Simulation summary

Calculations on BiRhTe (P2₁3) (temperature: 600, bands: hse06, doping: 19) with Boltzmann transport at a constant relaxation time (r²SCAN's bands fitted to HSE06's, with spin-orbit coupling) yield a thermoelectric power from the band structure alone for 10¹⁹ electrons/cm³ at 600 K of -40 μV K⁻¹, a m*_cond (10¹⁹ electrons/cm³, 600 K) of 0.90 m_0, an electron Fermi-surface complexity factor (carrier density 10¹⁹ cm⁻³, T = 600 K) of 2.8, a maximum n-type power factor at 600 K (τ = 10 fs) of 48.2 μW/(cm K²), a maximum n-type power factor along the best axis at 600 K (τ = 10 fs) of 48.2 μW/(cm K²) and a ratio of the maximum n-type power factor along the best axis to the worst-axis power factor at the same carrier concentration and 600 K of 1.0.